1. L12 Pt3Ni in Pm-3m: HSE06 (remark: doubtful: the run may have ended in a false, metastable or unconverged electronic or spin state; other calculations of this phase find no net moment) magnetic moment 2.67 μB per formula unit
2. InHgAsSe in R3m: r2SCAN magnetic moment 0.00 μB per formula unit
3. Pb3Na2Br8 in C2/m: r²SCAN+rVV10 magnetic moment 0.00 μB per formula unit
4. CoCu8 in I4/mmm: PBEsol (remark: other calculations of this phase find no net moment) magnetic moment 1.07 μB per formula unit